Calculations on W2CrMo3 in Amm2 with HSE06 yield a cell volume per atom of 14.9 Å³ per atom.